Simulation summary

Within PBE, rock-salt FLi (biaxial ε_∥ = +1%, (111) plane) is found to have an energy relative to the unstrained cell of 0.932 meV/atom and a mean in-plane stress, positive in tension of 1.720 GPa.
Within rigid-ion Morse (force field), monoclinic ordered Sn0.25Si0.75O2 (No. 10) (+3.6% [010]/[100] shear strain) is found to have an energy relative to the unstrained cell of 3.200 meV/atom and a shear stress of 3.383 GPa.
Within WC, ceria (CeO2) (Fm-3m) (+0.75% biaxial strain in the (001) plane) is found to have an energy relative to the unstrained cell of 1.690 meV/atom and a mean in-plane stress, positive in tension of 2.932 GPa.
zinc-blende AsGa ((001)-plane biaxial strain: +3%, cell clamped out of plane) was studied in GFN1-xTB (tight binding), where its energy relative to the unstrained cell equals 15.79 meV/atom and its mean in-plane stress, positive in tension equals 3.269 GPa.
zinc-blende OZn (biaxial ε_∥ = +0.75%, (001) plane) was studied in PET-OMat-S (machine-learned potential), where its energy relative to the unstrained cell equals 0.498 meV/atom and its mean in-plane stress, positive in tension equals 0.818 GPa.
monoclinic N3NbTaV (No. 6) (biaxial ε_∥ = -2.4%, (100) plane) was studied in MACE-MPA-0 (machine-learned potential), where its energy relative to the unstrained cell equals 23.69 meV/atom and its mean in-plane stress, positive in tension equals -15.88 GPa.
tetragonal rutile O2Sn (biaxial ε_∥ = -2%, (001) plane) was studied in PBE, where its energy relative to the unstrained cell equals 9.147 meV/atom and its mean in-plane stress, positive in tension equals -5.635 GPa.
A sheet of InGaS2 (-1% biaxial strain in its plane) was studied in r2SCAN, where its energy relative to the unstrained cell equals 2.280 meV/atom and its mean in-plane stress, positive in tension equals -1.040 N/m.
Within r2SCAN, YScAlN3 (P3m1) (-2% biaxial strain in the (0001) plane) is found to have an energy relative to the unstrained cell of 14.64 meV/atom and a mean in-plane stress, positive in tension of -10.19 GPa.
Within non-SCC DFTB (tight binding), moganite (SiO2) (C2/c) (+2% uniaxial strain along [001]) is found to have an energy relative to the unstrained cell of 0.769 meV/atom and a uniaxial stress, positive in tension of 0.978 GPa.
wurtzite GaN (No. 186) (biaxial ε_∥ = -1.5%, (0001) plane) was studied in GFN1-xTB (tight binding), where its energy relative to the unstrained cell equals 4.026 meV/atom and its mean in-plane stress, positive in tension equals -3.369 GPa.
Within WC, O3-NaRhO2 (R-3m) (-4.5% biaxial strain in the (0001) plane) is found to have an energy relative to the unstrained cell of 42.87 meV/atom and a mean in-plane stress, positive in tension of -14.27 GPa.
Within PET-MAD-S 1.6 (machine-learned potential), layered LiNbO2 ((0001)-plane biaxial strain: +1.5%, cell clamped out of plane) is found to have an energy relative to the unstrained cell of 6.053 meV/atom and a mean in-plane stress, positive in tension of 6.593 GPa.
Within EAM (force field), omega-Ti (-0.5% [1-100] uniaxial strain) is found to have an energy relative to the unstrained cell of 0.172 meV/atom and a uniaxial stress, positive in tension of -0.615 GPa.
hexagonal ordered Ge0.5Si0.5C (No. 187) (-3% axial strain along [1-100] at fixed cross-section) was studied in PBE+D3, where its energy relative to the unstrained cell equals 20.78 meV/atom and its uniaxial stress, positive in tension equals -14.38 GPa.
Within PBEsol, monoclinic ordered CoGe0.25Si0.75 (No. 4) (+4.5% [100]/[010] shear strain) is found to have an energy relative to the unstrained cell of 8.322 meV/atom and a shear stress of 5.388 GPa.
Within r2SCAN, w-BN (P63mc) (-3.6% biaxial strain in the (10-10) plane) is found to have an energy relative to the unstrained cell of 55.98 meV/atom and a mean in-plane stress, positive in tension of -44.39 GPa.
trigonal ordered ZnS0.5Te0.5 (No. 156) ((0001)-plane biaxial strain: -3%, cell clamped out of plane) was studied in Stillinger-Weber (force field), where its energy relative to the unstrained cell equals 41.91 meV/atom and its mean in-plane stress, positive in tension equals -10.22 GPa.
Within PET-OMat-S (machine-learned potential), trigonal N3NbTi2 (No. 164) ((0001)-plane biaxial strain: +2.4%, cell clamped out of plane) is found to have an energy relative to the unstrained cell of 20.07 meV/atom and a mean in-plane stress, positive in tension of 12.71 GPa.
Within r2SCAN, rhombohedral AlAsBN (No. 160) (biaxial ε_∥ = +2.4%, (10-10) plane) is found to have an energy relative to the unstrained cell of 16.17 meV/atom and a mean in-plane stress, positive in tension of 8.453 GPa.
fluorite-type Ga2Pt (No. 225) (biaxial ε_∥ = -3%, (110) plane) was studied in PBE (remark: doubtful), where its energy relative to the unstrained cell equals 13.90 meV/atom.
Within rigid-ion Morse (force field), rutile GeO2 (P42/mnm) (-1.2% biaxial strain in the (001) plane) is found to have an energy relative to the unstrained cell of 4.422 meV/atom and a mean in-plane stress, positive in tension of -6.435 GPa.
Within MACE-MPA-0 (machine-learned potential), monoclinic GeMoSi5W2 (No. 8) ((100)-plane biaxial strain: +3%, cell clamped out of plane) is found to have an energy relative to the unstrained cell of 45.40 meV/atom and a mean in-plane stress, positive in tension of 15.94 GPa.
rhombohedral N3Na (No. 166) (biaxial ε_∥ = -1.6%, (0001) plane) was studied in r2SCAN, where its energy relative to the unstrained cell equals 1.632 meV/atom and its mean in-plane stress, positive in tension equals -0.781 GPa.
Within Vashishta (force field), cubic InP (No. 216) (biaxial ε_∥ = -1.5%, (001) plane) is found to have an energy relative to the unstrained cell of 3.471 meV/atom and a mean in-plane stress, positive in tension of -1.485 GPa.
Within MACE-MPA-0 (machine-learned potential), hexagonal CoGeTi (No. 189) (biaxial ε_∥ = +1.5%, (0001) plane) is found to have an energy relative to the unstrained cell of 3.252 meV/atom and a mean in-plane stress, positive in tension of 2.365 GPa.
2H-CSi (biaxial ε_∥ = +1.6%, (11-20) plane) was studied in MACE-MPA-0 (machine-learned potential), where its energy relative to the unstrained cell equals 8.769 meV/atom and its mean in-plane stress, positive in tension equals 8.116 GPa.
Within MACE-MPA-0+D3(BJ) (machine-learned potential), trigonal ordered MoS1.75Se0.25 (No. 156) (biaxial ε_∥ = -1.5%, (0001) plane) is found to have an energy relative to the unstrained cell of 9.278 meV/atom and a mean in-plane stress, positive in tension of -5.678 GPa.
wurtzite AlN (P63mc) (-1.2% uniaxial strain along [1-100]) was studied in r2SCAN, where its energy relative to the unstrained cell equals 1.723 meV/atom and its uniaxial stress, positive in tension equals -4.213 GPa.
Within GFN1-xTB (tight binding), α-Sn (No. 227) ((110)-plane biaxial strain: +2.25%, cell clamped out of plane) is found to have an energy relative to the unstrained cell of 14.22 meV/atom and a mean in-plane stress, positive in tension of 2.764 GPa.
Within revPBE, NaYSe2 (R-3m) (-1.6% biaxial strain in the (0001) plane) is found to have an energy relative to the unstrained cell of 4.067 meV/atom and a mean in-plane stress, positive in tension of -1.527 GPa.
Within GFN1-xTB (tight binding), trigonal ordered AlP0.5As0.5 (No. 156) (biaxial ε_∥ = +2.4%, (0001) plane) is found to have an energy relative to the unstrained cell of 10.88 meV/atom and a mean in-plane stress, positive in tension of 3.217 GPa.